DFT results

According to DFT (r2SCAN), In2Sb7 in P-31m has a volume of the unit cell of 288.8 Å³ and a number of formula units Z of 1.

At the r2SCAN+rVV10 level, CaInSe$_{8}$Y$_{3}$Zn in Pmc2$_{1}$ shows a unit-cell volume of 787.6 Å³, a number of atoms in the cell of 28 and a volume per atom of 28.13 Å³.